Within v2-sregTM, Cd4MnPd5 (space group P4/mmm) (spins ferromagnetic) is found to have a near-Fermi-level density of states (DOS, window half-width ≈ 0.4 eV) of 0.315 states/eV per atom, a spin polarisation near the Fermi level of -9.94 % and a largest on-site spin moment of 3.879 μB.